DFT results

1. Sc2CuSi3 in No. 191: r2SCAN, with independent particles imaginary part of the film's refractive index at 193 nm 2.61, real part of the film's complex refractive index at 193 nm 1.56